Simulation summary

## tetragonal GaPO4 in I-4
PET-OMat-S (machine-learned potential) results
unit cell volume: 187.7 Å³
number of atoms in the cell: 12

## KSb(PO4)2 in R-3m
r²SCAN results
unit cell volume (hexagonal axes, 36 atoms): 573.1 Å³

## orthorhombic Na2AgI3 in Immm
SevenNet-l3i5+D3(BJ) (machine-learned potential) results
unit cell volume: 366.7 Å³
number of atoms in the cell: 12
volume per atom: 30.56 Å³

## orthorhombic RbSb in P212121
r2SCAN+rVV10 results
unit cell volume (Z = 8): 669.6 Å³
volume per atom: 41.85 Å³

## tetragonal LaSnSb2 in P4/mmm
r2SCAN+rVV10 results
unit cell volume (4 atoms): 111.4 Å³

## K2Sc6Se6S3 in P-31m
r²SCAN results
unit cell volume: 410.9 Å³
number of formula units Z: 1
volume per atom: 24.17 Å³

## hexagonal LuCuAl in P-62m
r²SCAN results
unit cell volume: 160.9 Å³
number of formula units Z: 3

## ScAl2N3 in Cmc21
PET-MAD-S 1.6 (machine-learned potential) results
unit cell volume: 277.1 Å³
number of atoms in the cell: 24
volume per atom: 11.54 Å³

## hexagonal ZnTi4N3 in P63/mmc
r²SCAN results
unit cell volume (16 atoms): 179.4 Å³

## monoclinic NbMo3N4 in P2/m
LDA results
unit cell volume (Z = 1): 78.94 Å³

## Al5N3PAs in R3m
PET-MAD-S 1.6 (machine-learned potential) results
unit cell volume (hexagonal axes): 422.8 Å³
number of atoms in the cell: 30

## rhombohedral PbReF6 in R-3
HSE results
unit cell volume (hexagonal axes): 490.2 Å³
number of atoms in the cell: 24

## tetragonal Pd6CuAs in I4/mmm
r2SCAN+rVV10 results
unit cell volume: 228.7 Å³
number of formula units Z: 2

## triclinic AgSO4 in P-1
r²SCAN results
unit cell volume (12 atoms): 164.0 Å³

## orthorhombic TiRu3 in Imm2
r²SCAN results
unit cell volume: 112.2 Å³
number of formula units Z: 2
volume per atom: 14.02 Å³

## orthorhombic SrZnInGe2 in Imm2
N12 results
unit cell volume: 223.3 Å³
number of atoms in the cell: 10